Computed values

crystal & space group & theory & remark & unit-cell volume [Å³] & number of formula units Z \\
\hline
Sr$_3$NiO$_4$ & Pm$\bar{3}$m & PBEsol & not the ground state & 121.1 & 1 \\